Crystal; Symmetry; Method; Result
Eu-Al compound EuAl4; #139; PET-OMat-S (machine-learned potential); "unit-cell volume (Z = 2) 212.7 Å³; volume per atom 21.27 Å³"
calcium lutetium sulfide CaLuS2; #123; WC; "unit-cell volume 80.80 Å³; number of formula units Z 1; volume per atom 20.20 Å³"
sodium calcium tantalum oxide Na2CaTa2O7; #139; r2SCAN+rVV10; "unit-cell volume 311.8 Å³; number of formula units Z 2"
Fe2ILiO6; #146; DFT (r2SCAN); "unit-cell volume (hexagonal axes) 342.4 Å³; number of formula units Z 3"
LaRh2CoGa4; R-3m; SevenNet-0 (machine-learned potential); unit-cell volume (hexagonal axes, Z = 3) 408.8 Å³
Ca2TeSe; P4/mmm; PBE+D3(BJ); "unit-cell volume (16 atoms) 454.8 Å³; volume per atom 28.43 Å³"
Cd3HgS4; P-43m; DFT (PBEsol); "unit-cell volume 198.8 Å³; number of atoms in the cell 8; volume per atom 24.85 Å³"
K; Im-3m; MACE-MPA-0 (machine-learned potential); "unit-cell volume 149.6 Å³; number of atoms in the cell 2; volume per atom 74.81 Å³"